Calculations on intermetallic La2Ag5Al3 (#115) with r2SCAN yield an optical absorption per unit volume of a small spherical particle in water between 400 and 700 nm of 23 μm²/μm³ and an optical absorption per unit volume of a small spherical particle in water between 700 and 1350 nm of 4.9 μm²/μm³.
With PBEsol, we obtain for intermetallic LaYNi2Au (#38) (periodic 1/1 multilayer) a density of states within about 0.4 eV of the Fermi energy of 0.738 states/eV per atom.
Calculations on CdPbSSe (#160) (fixed MgPbSSe cell) with HSE06 yield a calculated E_gap of 1.1 eV.
With r2SCAN, we obtain for the dilute limit of Ga doping in Y5Ge3 (yttrium germanide) (#193) (remark: it replaces Ge; with a chemical potential of -2.47 eV for the replaced atom) a heat of solution with respect to the pure elemental solute of -1.67 eV.
Calculations on Rh2RuO6 (rhodium ruthenium oxide) (#136) with r2SCAN yield a bulk modulus B_0 of 266 GPa.
With r2SCAN+rVV10, we obtain for a film of Ni3Se2(10-11) (R32) on Ni3P(110) (I-4) a work of separation of 1.69 J/m², a shortest interatomic distance across the interface of 2.24 Å and a contact potential difference Φ(Ni3Se2) − Φ(Ni3P) of -0.266 eV.
Calculations on HfFePt2 (P4/mmm) with r2SCAN yield an ω_p of 4.11 eV, a Fermi-surface rms average of v_F of 5.17 ×10⁵ m/s, a ρ_0λ product of 16.7 ×10⁻¹⁶ Ω m², a smallest principal plasma frequency of 3.79 eV, a plasma frequency along the direction where it is highest of 4.70 eV and a ρλ along the most favorable axis of 14.3 ×10⁻¹⁶ Ω m².
Calculations on Ir2Ga3 (Pbcn) (start: r²SCAN) with G0W0@r2SCAN yield a G0W0 electron lifetime at 2 eV of 13.8 fs, an inelastic mean free path of electrons at 2 eV from one-shot GW of 4.9 nm, a G0W0 quasiparticle lifetime of holes 2 eV below the Fermi level of 5.9 fs, an inelastic mean free path (IMFP) of 2 eV holes from G₀W₀ of 0.7 nm and an inelastic mean free path of electrons at 5 eV from one-shot GW of 1.5 nm.